{"formula": "YZr2N3", "sg": "P-3m1", "case": "temperature: 300", "xc": "self-consistent phonons (a learned potential corrected by r2SCAN, on DFT's structure as the potential relaxed it when warm)", "static ω_min in the supercell (SCPH, r2SCAN-corrected ML potential, T = 300 K) [cm^-1]": 89, "SCPH static frequency of the lowest cell-doubling phonon at 300 K with an r2SCAN-corrected MLIP [cm^-1]": 89, "lowest static optical phonon frequency at Γ (SCPH, r²SCAN-corrected potential, 300 K) [cm^-1]": 138, "σ^A (300 K, SCPH, r²SCAN-corrected MLIP, incl. zero-point motion)": 0.16, "SCPH atomic volume at 300 K using an r2SCAN-corrected potential [Å³ per atom]": 12.89, "vibrational free energy F_vib at T = 300 K (SCPH, r²SCAN-corrected ML potential) [meV atom⁻¹]": 34.7}